First-principles data

In4(P2S6)3 (space group P21/c); r2SCAN+rVV10; calculated minimum direct band gap 2.00 eV